Simulation summary

Hg4Mg3Se2Te5 (R3m) by revPBE0 → volume of the unit cell (hexagonal axes) 1401 Å³, number of formula units Z 3